Computed values

intermetallic Sr<sub>2</sub>ZnSn<sub>3</sub> in No. 25 by r2SCAN → orbital-resolved DOS at E<sub>F</sub> for Sr 4d (eV⁻¹ per Sr atom) 0.47, orbital-resolved DOS at E<sub>F</sub> for Zn 3d (eV⁻¹ per Zn atom) 0.007, orbital-resolved DOS at E<sub>F</sub> for Sn 5s (eV⁻¹ per Sn atom) 0.080, orbital-resolved DOS at E<sub>F</sub> for Sn 5p (eV⁻¹ per Sn atom) 0.28
Zr6CoGa2 in P-62m by r2SCAN → orbital-resolved DOS at E<sub>F</sub> for Zr 4d (eV⁻¹ per Zr atom) 1.05, orbital-resolved DOS at E<sub>F</sub> for Co 3d (eV⁻¹ per Co atom) 0.56, orbital-resolved DOS at E<sub>F</sub> for Ga 4s (eV⁻¹ per Ga atom) 0.023, orbital-resolved DOS at E<sub>F</sub> for Ga 4p (eV⁻¹ per Ga atom) 0.31
Fe2Pt in Pnma by r2SCAN → orbital-resolved DOS at E<sub>F</sub> for Fe 3d (eV⁻¹ per Fe atom) 0.54, orbital-resolved DOS at E<sub>F</sub> for Pt 5d (eV⁻¹ per Pt atom) 0.23
intermetallic MgHfPt<sub>6</sub> in No. 123 by r2SCAN → orbital-resolved DOS at E<sub>F</sub> for Hf 5d (eV⁻¹ per Hf atom) 0.14, orbital-resolved DOS at E<sub>F</sub> for Pt 5d (eV⁻¹ per Pt atom) 0.79